DFT results

CaLaCuAu (space group F-43m); DFT-r2SCAN; occupation n_5d per Au atom: 9.6; DOS-weighted average of E − EF over occupied Au 5d states: -4.92 eV
Na4Bi3MnSe8 (space group R-3m); r²SCAN+rVV10; occupation n_6s per Bi atom: 2.0; DOS-weighted average of E − EF over occupied Bi 6s states: -10.07 eV; occupation n_6p per Bi atom: 2.3; occupation n_3d per Mn atom: 5.3; DOS-weighted average of E − EF over occupied Mn 3d states: -3.22 eV; occupation n_4p per Se atom: 4.8
Rb2BaPaSe4 (space group P2/m); r²SCAN+rVV10; occupation n_4p per Rb atom: 6.0; occupied Rb 4p band center relative to the valence band maximum: -11.80 eV; occupation n_5p per Ba atom: 6.0; occupied Ba 5p band center relative to the valence band maximum: -13.21 eV; occupation n_6d per Pa atom: 2.4; occupation n_5f per Pa atom: 1.8
BaMnSi3O9 (space group No. 188); r²SCAN+U; occupation n_5p per Ba atom: 5.9; occupied Ba 5p band center relative to the valence band maximum: -10.36 eV; occupation n_3d per Mn atom: 4.7; occupied Mn 3d band center relative to the valence band maximum: -3.92 eV; occupation n_3p per Si atom: 0.9; occupied Si 3p band center relative to the valence band maximum: -4.60 eV
In3Sn3Bi (space group No. 2); DFT-r2SCAN; occupation n_5p per Sn atom: 2.4; DOS-weighted average of E − EF over occupied Sn 5p states: -2.86 eV; occupation n_6s per Bi atom: 1.8; DOS-weighted average of E − EF over occupied Bi 6s states: -10.85 eV; occupation n_6p per Bi atom: 3.1; DOS-weighted average of E − EF over occupied Bi 6p states: -2.88 eV
Sr2InAlO5 (space group No. 36); DFT-r2SCAN; occupation n_2p per O atom: 5.2; occupied O 2p band center relative to the valence band maximum: -1.55 eV
Mn4Rh8Ga3Ge (space group No. 166); DFT-r2SCAN; occupation n_4p per Ga atom: 2.3; DOS-weighted average of E − EF over occupied Ga 4p states: -3.74 eV; occupation n_4s per Ge atom: 1.4; DOS-weighted average of E − EF over occupied Ge 4s states: -9.80 eV; occupation n_4p per Ge atom: 2.8; DOS-weighted average of E − EF over occupied Ge 4p states: -4.55 eV
Ba8PtAgAu2 (space group No. 10); DFT-r2SCAN; occupation n_5d per Au atom: 9.8; DOS-weighted average of E − EF over occupied Au 5d states: -4.86 eV
Ca2Pt2Ga3Ge (space group No. 8); DFT-r2SCAN; occupation n_5d per Pt atom: 9.0; DOS-weighted average of E − EF over occupied Pt 5d states: -3.70 eV; occupation n_4s per Ga atom: 1.3; DOS-weighted average of E − EF over occupied Ga 4s states: -6.46 eV; occupation n_4p per Ga atom: 2.4; DOS-weighted average of E − EF over occupied Ga 4p states: -3.11 eV
Mg10FeO11 (space group No. 2); r²SCAN+U; occupation n_3d per Fe atom: 6.2; occupied Fe 3d band center relative to the valence band maximum: -3.42 eV; occupation n_2p per O atom: 5.5; occupied O 2p band center relative to the valence band maximum: -3.87 eV
Zr3Ir2CuZnAl2 (space group No. 38); DFT-r2SCAN; occupation n_4d per Zr atom: 3.1; DOS-weighted average of E − EF over occupied Zr 4d states: -2.68 eV; occupation n_5d per Ir atom: 8.0; DOS-weighted average of E − EF over occupied Ir 5d states: -3.23 eV; occupation n_3d per Cu atom: 9.7; DOS-weighted average of E − EF over occupied Cu 3d states: -3.81 eV
AcRe2O8Br (space group No. 12); DFT-r2SCAN; occupation n_2p per O atom: 4.6; occupied O 2p band center relative to the valence band maximum: -3.07 eV; occupation n_4p per Br atom: 5.4; occupied Br 4p band center relative to the valence band maximum: -0.26 eV
NiTiSnS3 (space group No. 11); DFT-r2SCAN; occupation n_3d per Ni atom: 8.9; occupied Ni 3d band center relative to the valence band maximum: -1.99 eV; occupation n_3d per Ti atom: 2.7; occupied Ti 3d band center relative to the valence band maximum: -3.39 eV; occupation n_5s per Sn atom: 1.9; occupied Sn 5s band center relative to the valence band maximum: -6.38 eV
Sc2Co2Ni15 (space group No. 166); DFT-r2SCAN; occupation n_3d per Sc atom: 1.8; DOS-weighted average of E − EF over occupied Sc 3d states: -2.53 eV; occupation n_3d per Co atom: 7.7; DOS-weighted average of E − EF over occupied Co 3d states: -2.77 eV; occupation n_3d per Ni atom: 8.8; DOS-weighted average of E − EF over occupied Ni 3d states: -2.25 eV
La6AsP4 (space group No. 63); r²SCAN+rVV10; occupation n_5d per La atom: 2.0; occupation n_4f per La atom: 0.1; DOS-weighted average of E − EF over occupied La 4f states: -2.12 eV; occupation n_4s per As atom: 1.6; DOS-weighted average of E − EF over occupied As 4s states: -10.57 eV; occupation n_4p per As atom: 3.9
Rb2LiGaF6 (space group No. 166); DFT-r2SCAN; occupation n_2p per F atom: 5.7; occupied F 2p band center relative to the valence band maximum: -1.07 eV
FeCoIrGa (space group No. 216); DFT-r2SCAN; occupation n_3d per Fe atom: 6.5; DOS-weighted average of E − EF over occupied Fe 3d states: -3.77 eV; occupation n_3d per Co atom: 7.8; DOS-weighted average of E − EF over occupied Co 3d states: -2.32 eV; occupation n_5d per Ir atom: 8.1; DOS-weighted average of E − EF over occupied Ir 5d states: -3.44 eV
Y10Mg3Ni (space group No. 194); DFT-r2SCAN; occupation n_4d per Y atom: 2.1; DOS-weighted average of E − EF over occupied Y 4d states: -1.04 eV; occupation n_3d per Ni atom: 8.8; DOS-weighted average of E − EF over occupied Ni 3d states: -2.22 eV
LiBiB2O5 (space group No. 15); DFT-r2SCAN; occupation n_2p per O atom: 5.0; occupied O 2p band center relative to the valence band maximum: -3.08 eV
AgGa2Al6 (space group No. 15); DFT-r2SCAN; occupation n_3p per Al atom: 2.0; DOS-weighted average of E − EF over occupied Al 3p states: -4.29 eV
Ba5YTe6 (space group No. 12); r²SCAN+rVV10; occupation n_5p per Ba atom: 6.0; DOS-weighted average of E − EF over occupied Ba 5p states: -14.68 eV; occupation n_4d per Y atom: 1.9; occupation n_5s per Te atom: 1.8; DOS-weighted average of E − EF over occupied Te 5s states: -11.72 eV; occupation n_5p per Te atom: 5.3
TlLaTeS (space group R-3m); r²SCAN+rVV10; occupation n_5s per Te atom: 1.7; occupied Te 5s band center relative to the valence band maximum: -10.29 eV; occupation n_5p per Te atom: 4.5; occupied Te 5p band center relative to the valence band maximum: -1.65 eV; occupation n_3p per S atom: 4.7; occupied S 3p band center relative to the valence band maximum: -2.51 eV
Na5B2P3O13 (space group No. 4); DFT-r2SCAN; occupation n_2p per B atom: 1.1; occupied B 2p band center relative to the valence band maximum: -6.27 eV; occupation n_3p per P atom: 1.1; occupied P 3p band center relative to the valence band maximum: -4.98 eV; occupation n_2p per O atom: 5.0; occupied O 2p band center relative to the valence band maximum: -2.74 eV
SrBiTaO6 (space group No. 163); DFT-r2SCAN; occupation n_2p per O atom: 5.0; occupied O 2p band center relative to the valence band maximum: -1.62 eV
Au4In3Sb (space group No. 25); DFT-r2SCAN; occupation n_5d per Au atom: 9.6; DOS-weighted average of E − EF over occupied Au 5d states: -4.99 eV; occupation n_5s per In atom: 1.4; DOS-weighted average of E − EF over occupied In 5s states: -5.20 eV; occupation n_5p per In atom: 2.0; DOS-weighted average of E − EF over occupied In 5p states: -3.93 eV
Mg3Rh2In2 (space group No. 166); DFT-r2SCAN; occupation n_4d per Rh atom: 8.7; DOS-weighted average of E − EF over occupied Rh 4d states: -2.23 eV; occupation n_5s per In atom: 1.4; DOS-weighted average of E − EF over occupied In 5s states: -6.12 eV; occupation n_5p per In atom: 2.7; DOS-weighted average of E − EF over occupied In 5p states: -2.97 eV
dicadmium stannate (Cd2SnO4) (space group No. 55); DFT-r2SCAN; occupation n_2p per O atom: 5.2; occupied O 2p band center relative to the valence band maximum: -2.15 eV
Nb5Ru6Pd (space group Immm); DFT-r2SCAN; occupation n_4d per Nb atom: 4.0; DOS-weighted average of E − EF over occupied Nb 4d states: -3.41 eV; occupation n_4d per Ru atom: 7.3; DOS-weighted average of E − EF over occupied Ru 4d states: -3.11 eV; occupation n_4d per Pd atom: 9.2; DOS-weighted average of E − EF over occupied Pd 4d states: -3.57 eV
C13H10BrClN2PdS (space group No. 2); r²SCAN+rVV10; occupation n_2p per C atom: 2.8; occupied C 2p band center relative to the valence band maximum: -4.99 eV; occupation n_3p per S atom: 3.9; occupied S 3p band center relative to the valence band maximum: -3.72 eV; occupation n_4p per Br atom: 5.5; occupied Br 4p band center relative to the valence band maximum: -1.44 eV
Pu2O2Cl5 (space group No. 65); r²SCAN+U; occupation n_3p per Cl atom: 5.3; DOS-weighted average of E − EF over occupied Cl 3p states: -1.84 eV
Pa2Ir6B (space group Fm-3m); DFT-r2SCAN; occupation n_6d per Pa atom: 3.2; DOS-weighted average of E − EF over occupied Pa 6d states: -4.32 eV; occupation n_5f per Pa atom: 1.7; DOS-weighted average of E − EF over occupied Pa 5f states: -2.82 eV; occupation n_5d per Ir atom: 7.8; DOS-weighted average of E − EF over occupied Ir 5d states: -3.64 eV
BaCuMnTe3 (space group No. 63); r²SCAN+rVV10; occupation n_5s per Te atom: 1.9; DOS-weighted average of E − EF over occupied Te 5s states: -11.05 eV; occupation n_5p per Te atom: 4.9; DOS-weighted average of E − EF over occupied Te 5p states: -2.64 eV